First-principles data

BaCo2(PO4)2 (P2_1/c); r²SCAN+U; isochoric heat capacity (50 K): 55 J/(mol K); isochoric heat capacity (100 K): 110 J/(mol K); isochoric heat capacity (200 K): 182 J/(mol K); isochoric heat capacity (298 K): 224 J/(mol K); isochoric heat capacity (600 K): 285 J/(mol K); isochoric heat capacity (1000 K): 308 J/(mol K)
Hf2N2Te (P-3m1); r2SCAN; energy above hull: 13 meV/atom; cohesive energy: 6.54 eV/atom; states at Fermi level: 0.10 per eV per atom; unenhanced Sommerfeld coefficient: 1.15 mJ/(mol K²); density: 10.41 g/cm³; formation energy with spin-orbit coupling: -1.623 eV/atom
YCoSb2 (P4/nmm); r2SCAN; energy above hull: 110 meV/atom; cohesive energy: 4.12 eV/atom; states at Fermi level: 0.37 per eV per atom; unenhanced Sommerfeld coefficient: 3.52 mJ/(mol K²); density: 7.29 g/cm³; formation energy with spin-orbit coupling: -0.636 eV/atom
Pd2Au5Zn5 (C2/m); r2SCAN; energy above hull: 73 meV/atom; cohesive energy: 2.98 eV/atom; states at Fermi level: 0.27 per eV per atom; unenhanced Sommerfeld coefficient: 7.6 mJ/(mol K²); density: 13.21 g/cm³; formation energy with spin-orbit coupling: -0.256 eV/atom
Lu2Ni12As7 (P-6); r2SCAN; energy above hull: 0.0 meV/atom; cohesive energy: 4.55 eV/atom; states at Fermi level: 0.52 per eV per atom; unenhanced Sommerfeld coefficient: 25.8 mJ/(mol K²); density: 9.35 g/cm³
Sr2InSn (P4/mmm); r2SCAN; energy above hull: 115 meV/atom; cohesive energy: 2.91 eV/atom; states at Fermi level: 0.44 per eV per atom; unenhanced Sommerfeld coefficient: 4.16 mJ/(mol K²); density: 5.11 g/cm³; formation energy with spin-orbit coupling: -0.605 eV/atom
Zr4FeNiBi2 (Pm); PBEsol+DMFT; electronic heat capacity coefficient γ: 17.712 mJ/(mol K²)
TiNi2SiGe (Fmm2); PBEsol+DMFT; electronic heat capacity coefficient γ: 9.800 mJ/(mol K²)
Ti5Ge3 (P63/mcm); PBEsol+DMFT at 600 K with a fixed double counting; magnetic ions' share of the states at the poorer edge of the gap by DMFT, taken as 0 if there is no gap or a wide band sets it: 0.00 %; electronic heat capacity coefficient by DMFT: 16.16 mJ/(mol K²)
Y2AgGa3 (Fmmm); r2SCAN; energy above hull: 18 meV/atom; cohesive energy: 3.93 eV/atom; states at Fermi level: 0.48 per eV per atom; unenhanced Sommerfeld coefficient: 6.72 mJ/(mol K²); density: 6.57 g/cm³
δ′-niobium nitride (NbN) (P6_3/mmc), external pressure of 10 GPa; r2SCAN; lowest optical phonon at the zone centre (negative if imaginary): 185.1 cm⁻¹; mean linear thermal expansion coefficient at 300 K: 4.060 10⁻⁶/K; thermal expansion coefficient across the c axis at 300 K: 5.185 10⁻⁶/K; thermal expansion coefficient along the c axis at 300 K: 1.810 10⁻⁶/K; mean Grüneisen parameter at 300 K: 1.583; heat capacity at constant pressure at 300 K: 36.32 J/(mol K) [expt.: NbN (cubic, Fm-3m) at ambient pressure: linear thermal expansion coefficient 10.1 10⁻⁶/K (293 to 1273 K); NbN (fcc, Fm-3m) at ambient pressure: linear thermal expansion coefficient 10.1 10⁻⁶/K; NbN (phase not stated) at ambient pressure: heat capacity 10.3 cal/(mol K) (298 K)]
InAl2As3 (Pmn2_1); r2SCAN; lowest optical phonon at the zone centre (negative if imaginary): 49.47 cm⁻¹; mean linear thermal expansion coefficient at 300 K: 4.463 10⁻⁶/K; mean Grüneisen parameter at 300 K: 0.610; heat capacity at constant pressure at 300 K: 135.84 J/(mol K); entropy at 298.15 K: 184.44 J/(mol K)